DFT results

| compound | symmetry | theory | energy below which phonons contribute half of the electrical resistivity at 77 K [meV] |
|---|---|---|---|
| Pt-Rh-Sn compound Pt₂RhSn | P4/mmm | PBEsol + SOC | 12 |
| Ho-Au-In compound Ho₂Au₂In | P4/mbm | r²SCAN | 6.4 |
| α-WB | I41/amd | r²SCAN | 18 |
| strontium platinum germanide SrPt₄Ge₁₂ | Im-3 | r²SCAN | 9.3 |
| B2 HfRu | Pm-3m | r²SCAN | 17 |
| Y-Ni-Sn compound Y₂Ni₂Sn | Immm | PBEsol + SOC | 12 |
| La-Hf-Ir compound LaHf₂Ir₂ | I4/mmm | r²SCAN | 8.2 |
| TbIr2Si2 | I4/mmm | r²SCAN | 13 |